DFT results

BaCuCrF7 in C2
functional: r2SCAN+U
net spin moment: 0.0 μ_B/atom

Na2 S6 Ti1 V2 in No. 12
functional: DFT-r2SCAN
net spin moment: 0.4 μ_B/atom